Sb4AlNAs4 in I-4 was studied in HSE, where its conventional cell volume (20 atoms) equals 489.2 Å³. Within SevenNet-l3i5 (machine-learned potential), CsCl-type plutonium monosulfide is found to have a cell volume V of 43.46 Å³, a number of atoms in the cell of 2 and a volume per atom of 21.73 Å³. Within PET-OMAD-S (machine-learned potential), PtScZn₂ in Fm-3m is found to have a unit cell volume of 240.3 Å³ and a number of atoms in the cell of 16. Within r2SCAN+rVV10, BaRhCoSn2 in P4/nmm is found to have a volume of the unit cell (10 atoms) of 220.2 Å³. Within r²SCAN, bcc metallic lithium is found to have a volume of the unit cell of 42.04 Å³, a number of atoms in the cell of 2 and a volume per atom of 21.02 Å³. Within rev-vdW-DF2, Ti2SnS6 in P-31m is found to have a volume of the conventional unit cell of 184.0 Å³ and a number of formula units Z of 1. Within MACE-MPA-0+D3(BJ) (machine-learned potential), BaO₆SrZr₂ in P4/mmm is found to have a cell volume of 148.6 Å³ and a number of formula units Z of 1. Within SevenNet-0+D3(BJ) (machine-learned potential), HfI₈Zr₃ in R3m is found to have a unit cell volume (hexagonal axes) of 1134 Å³, a number of formula units Z of 3 and a volume per atom of 31.49 Å³.